| crystal | method | self-trapped hole level depth [eV] | hole self-trapping energy [eV] | energy level above the VBM of a hole self-trapped on O [eV] |
|---|---|---|---|---|
| cubic pyrochlore Y2Ge2O7 | r2SCAN meta-GGA | 1.54 | 0.53 | 1.54 |